Computed values

Calculations on Fr4Sn2S5 [Cmc21] with r2SCAN meta-GGA yield a unit cell volume of 1809 Å³ and a number of formula units Z of 4. With r2SCAN meta-GGA, we obtain for Fe6AlSnC2 [I4/mmm] a conventional cell volume of 227.3 Å³, a number of atoms in the cell of 20 and a volume per atom of 11.37 Å³.